Computed values

DFT (r2SCAN) predicts that Ba9Pb3N2 in P-3m1 has a volume of the conventional unit cell (14 atoms) of 521.6 Å³.